{"formula": "orthorhombic NpTeI", "sg": "Pmmn", "xc": "r2SCAN+rVV10", "cohesive energy [eV/atom]": 4.30, "density [g/cm³]": 6.67, "formation energy with spin-orbit coupling [eV/atom]": -1.235}
{"formula": "tetragonal Np₂Ni₂In", "sg": "P4/mbm", "xc": "r²SCAN", "cohesive energy [eV/atom]": 4.39, "density [g/cm³]": 11.77}
{"formula": "rhombohedral Li₃CrPu₃S₈", "sg": "R3̄m", "xc": "r²SCAN", "cohesive energy [eV/atom]": 4.46, "density [g/cm³]": 5.49, "formation energy with spin-orbit coupling [eV/atom]": -1.691}
{"formula": "SrY", "sg": "P4/nmm", "xc": "r²SCAN", "cohesive energy [eV/atom]": 2.83, "density [g/cm³]": 3.37}
{"formula": "monoclinic Sr₅P₃", "sg": "C2/m", "xc": "r2SCAN+rVV10", "cohesive energy [eV/atom]": 3.67, "density [g/cm³]": 3.61}
{"formula": "orthorhombic Br", "sg": "Cmce", "xc": "r2SCAN+rVV10", "cohesive energy [eV/atom]": 1.48, "density [g/cm³]": 4.35, "lab value": "cohesive energy 1.22 eV per atom (solid, heat of sublimation), density 4.05 g/cm³ (orthorhombic, 123 K)"}
{"formula": "orthorhombic Ce₂NiPuS₅", "sg": "Cmc2₁", "xc": "r²SCAN", "cohesive energy [eV/atom]": 5.36, "density [g/cm³]": 6.37, "formation energy with spin-orbit coupling [eV/atom]": -1.957}
{"formula": "triclinic BaI₄", "sg": "P1̄", "xc": "r2SCAN+rVV10", "cohesive energy [eV/atom]": 2.84, "density [g/cm³]": 5.03, "formation energy with spin-orbit coupling [eV/atom]": -1.217}
{"formula": "monoclinic Ba₂Sr₅Ca₄", "sg": "C2/m", "xc": "r²SCAN", "cohesive energy [eV/atom]": 1.91, "density [g/cm³]": 2.51}
{"formula": "rhombohedral Ce₂SiBr₂", "sg": "R3̄m", "xc": "r2SCAN+rVV10", "cohesive energy [eV/atom]": 4.81, "density [g/cm³]": 4.84}